Computed values

1. Ti2AuN MAX phase: r2SCAN computed Eg 0.00 eV
2. spinel Ni2GeO4, at 8 GPa: HSE12s computed Eg 4.74 eV
3. Zr4Zn2S in C2/m, (100) surface, 8.9 Å film: PBEsol computed Eg 0.00 eV
4. hafnium zirconium tin selenide Hf2ZrSnSe8 in P3m1, no. 156: rVV10 computed Eg 0.27 eV